Computed values

According to DFT-r2SCAN, Li₂PdZn (Fm-3m) has a net magnetic moment of 0.00 μB per formula unit.
At the DFT-HSE06 level, melilite-type strontium magnesium disilicate shows a net magnetic moment of 0.00 μB per formula unit.
At the DFT-r2SCAN level, Mg₂MoO₄ (Fd-3m) shows a net magnetic moment of 0.00 μB per formula unit.
According to r2SCAN+U, CrPO4 (Pnma) has a net magnetic moment of 0.00 μB per formula unit.
At the r2SCAN+D4 level, Bi2GeO5 (Cmc21) shows a net magnetic moment of 0.00 μB per formula unit.
According to rev-vdW-DF2, ZnBe(CN₂)₂ (C222) has a net magnetic moment of 0.00 μB per formula unit.
At the DFT-r2SCAN level, CsPd₅BiS₂ (P4/mmm) shows a net magnetic moment of 0.00 μB per formula unit.
According to DFT-PBE, FePt₂Ni (P4/mmm) has a net magnetic moment of 4.70 μB per formula unit.
According to DFT-r2SCAN, LiThON (R-3m) has a net magnetic moment of 0.00 μB per formula unit.
At the DFT-r2SCAN level, La5IrS4 (I4/m) shows a net magnetic moment of 0.00 μB per formula unit.
According to DFT-r2SCAN, GaCrO₃ (C2/m) has a net magnetic moment of 0.00 μB per formula unit.
According to r2SCAN+rVV10, AlSiP₃ (Pnma) has a net magnetic moment of 0.00 μB per formula unit.
At the r2SCANh level, zircon-type tantalum borate shows a net magnetic moment of 0.00 μB per formula unit.
According to DFT-HSE06, trirutile nickel tantalate has a net magnetic moment of 0.00 μB per formula unit.
At the DFT-r2SCAN level, Li₃CuS₈ (C2/m) shows a net magnetic moment of 0.00 μB per formula unit.
According to r2SCAN+rVV10, NaMgSn (P6₃/mmc) has a net magnetic moment of 0.00 μB per formula unit.
At the DFT-r2SCAN level, Sn₅Te₆ (C2/m) shows a net magnetic moment of 0.00 μB per formula unit.
According to DFT-HSE06, B₂PS (P-3m1) has a net magnetic moment of 0.00 μB per formula unit.
At the DFT (LDA) level, VWSe₃Te (P3m1) (remark: another spin order may be lower) shows a net magnetic moment of 0.71 μB per formula unit.
According to DFT-r2SCAN, Tb₃Al (R-3m) (remark: 4f moments left out; the magnetic order is undecided) has a net magnetic moment of 0.7 μB per formula unit.
At the DFT-r2SCAN level, Sc2Mg3Ru (P4/mmm) shows a net magnetic moment of 0.00 μB per formula unit.
At the r2SCAN+rVV10 level, CaO₃ (Aea2) shows a net magnetic moment of 0.00 μB per formula unit.
According to DFT-r2SCAN, CsTa₁₃GaBi₄ (Pmmm) has a net magnetic moment of 0.00 μB per formula unit.
At the DFT-r2SCAN level, Zr₃Cr₄Ge₄ (I4/mmm) shows a net magnetic moment of 0.00 μB per formula unit.
At the DFT-r2SCAN level, Eu₃Cu₂Se₄ (P-1) (remark: the magnetic order is undecided) shows a net magnetic moment of 20.31 μB per formula unit.
According to r2SCAN+rVV10, Mn3SBr2Cl3 (P1) has a net magnetic moment of 4.00 μB per formula unit.
At the DFT-r2SCAN level, beta-cobalt pyrophosphate (remark: other calculations of this phase find no net moment) shows a net magnetic moment of 6.00 μB per formula unit.
According to r2SCAN+rVV10, Ba2CaH6 (P-6m2) has a net magnetic moment of 0.00 μB per formula unit.
At the DFT-r2SCAN level, ScNb₂Al₄ (I4/mmm) shows a net magnetic moment of 0.00 μB per formula unit.
At the DFT-r2SCAN level, ZnTi₂₈N₃₅ (I4/m) shows a net magnetic moment of 0.00 μB per formula unit.
According to DFT (LDA), FeCuSi₂ (Pmn2₁) (remark: another spin order may be lower) has a net magnetic moment of 0.94 μB per formula unit.
At the DFT-r2SCAN level, Ti₂TaVN₆ (P4mm) shows a net magnetic moment of 0.00 μB per formula unit.